First-principles data

crystal; space group; theory; remark; result
InGa2BP4; Pm; DFT-PBEsol; -; volume of the conventional unit cell (8 atoms) 150.5 Å³
Na2TlNbO4; I-42m; DFT-r2SCAN; -; "volume of the conventional unit cell 263.1 Å³; number of formula units Z 2"
LaNi2Ga2; I4/mmm; DFT-r2SCAN; -; volume of the conventional unit cell (Z = 2) 176.4 Å³
NbP; I4_1md; DFT-r2SCAN; -; volume of the conventional unit cell (8 atoms) 128.9 Å³
Nd3Pd5Sn5; C2/m; DFT-r2SCAN; -; "volume of the conventional unit cell (Z = 4) 1134 Å³; volume per atom 21.81 Å³"
RbAgH2I4; I222; DFT (LDA); -; "volume of the conventional unit cell 487.6 Å³; number of formula units Z 2"
Ga4AsP3; Cm; DFT-PBEsol; -; "volume of the conventional unit cell 331.0 Å³; number of formula units Z 2; volume per atom 20.69 Å³"
Y6AgZn5; Cmmm; DFT-r2SCAN; -; "volume of the conventional unit cell 548.6 Å³; number of formula units Z 2; volume per atom 22.86 Å³"
NaHTe; P2_1/m; DFT-r2SCAN; -; volume of the conventional unit cell (Z = 2) 144.8 Å³
hcp Zn; P63/mmc; DFT-PBEsol; -; volume of the conventional unit cell (2 atoms) 28.39 Å³
Sr2PtGe; R3m; TM; doubtful: the cell isn't fully relaxed; volume of the conventional unit cell (hexagonal axes, Z = 3) 396.9 Å³
Sn3Si5; Pmm2; DFT-PBEsol; -; "volume of the conventional unit cell 199.1 Å³; number of formula units Z 1"
SrVF6; R-3m; r²SCAN-L; -; "volume of the conventional unit cell (hexagonal axes) 303.4 Å³; number of formula units Z 3"
Dy2O3; Ia-3; r²SCAN+rVV10; -; "volume of the conventional unit cell 1180 Å³; number of formula units Z 16"
CrFeZnAl; P4mm; SevenNet-0 (machine-learned potential); -; "volume of the conventional unit cell 51.14 Å³; number of atoms in the cell 4; volume per atom 12.78 Å³"
In4NSb3; R3m; DFT (LDA); -; "volume of the conventional unit cell (hexagonal axes) 690.9 Å³; number of formula units Z 3"
HfNb5C4; C2/m; DFT-PBEsol; -; "volume of the conventional unit cell 261.6 Å³; number of atoms in the cell 20"
chalcopyrite BeSnAs2; I-42d; PET-OMAD-S (machine-learned potential); -; "volume of the conventional unit cell 350.7 Å³; number of formula units Z 4"
Hf2ZrNbO8; Amm2; PET-OMat-S (machine-learned potential); -; "volume of the conventional unit cell 269.2 Å³; number of atoms in the cell 24"
Mg2AgGaS4; Fmm2; PET-OMat-S (machine-learned potential); -; "volume of the conventional unit cell 722.8 Å³; number of formula units Z 4"
K6BiAs; P4/mmm; DFT-PBE; -; volume of the conventional unit cell (Z = 1) 303.9 Å³
Sr2TeCl2; R-3m; SCAN+rVV10; -; "volume of the conventional unit cell (hexagonal axes) 499.5 Å³; number of atoms in the cell 15; volume per atom 33.30 Å³"
Sr2ScRuO6; C2/m; r²SCAN+rVV10; -; "volume of the conventional unit cell (20 atoms) 250.8 Å³; volume per atom 12.54 Å³"
CaGa2O4; Pna2_1; r²SCAN0; -; "volume of the conventional unit cell 719.6 Å³; number of atoms in the cell 56"